Calculated properties

With hybrid DFT (HSE06), we obtain for tetragonal ordered Li2Mg0.5Cd0.5Sn (P-4m2) a computed E_gap of 0.00 eV.
With r²SCAN+rVV10, we obtain for tetragonal Sc4BiSb3 (I4/mmm) (remark: metallic, and in good metals electrons carry most of the heat) a Pugh's ratio B/G of 1.74, a longitudinal sound velocity of 4.52 km s⁻¹, a shear wave velocity of 2.58 km s⁻¹, a vm of 2.87 km s⁻¹, a Debye temperature θD of 290 K and a minimal lattice thermal conductivity (k_min) of 0.62 W/(m·K).
With r²SCAN+U, we obtain for tetragonal Mn2ZrF8 (I-4) a Pugh's ratio B/G of 2.42, a longitudinal sound velocity of 5.66 km s⁻¹, a shear wave velocity of 2.92 km s⁻¹, a vm of 3.27 km s⁻¹, a Debye temperature θD of 422 K and a minimal lattice thermal conductivity (k_min) of 1.2 W/(m·K).
With r²SCAN+rVV10, we obtain for cubic AcH2(110) on an α-Mg3Sb2(10-11) substrate (remark: this method failed a lab check: work of separation) a work of separation of 1.11 J/m2.
With r²SCAN+rVV10, we obtain for KAuBrCl2 (C2/m) a Br NQCC (absolute value) of 274 MHz, a highest pure quadrupole resonance frequency of bromine of 137 MHz, a principal EFG component Vzz at the Cl site of 26.3 ×10²¹ V/m², an electric field gradient asymmetry η at the chlorine nucleus of 0.08, a Cl NQCC (absolute value) of 52.0 MHz and a highest pure quadrupole resonance frequency of chlorine of 26.0 MHz.
With DFT (r2SCAN), we obtain for the (110) tetragonal Nb2MnPd surface (P4/mmm) (d_slab = 4.1 Å) a work function of 4.34 eV.
Calculations on orthorhombic Zr6NiIr5 (Immm) with DFT (r2SCAN) yield a principal EFG component Vzz at the Ni site of -1.21 ×10²¹ V/m², an electric field gradient asymmetry η at the nickel nucleus of 0.32, a Ni NQCC (absolute value) of 4.76 MHz and a highest pure quadrupole resonance frequency of nickel of 2.42 MHz.
Calculations on LuFeC (P42/mmc) (double counting: fixed, bands: r2scan, kelvin: 600) with r²SCAN+DMFT at 600 K with a fixed double counting, paramagnetic yield a DMFT-calculated electronic gap of the paramagnet of 0.0 eV.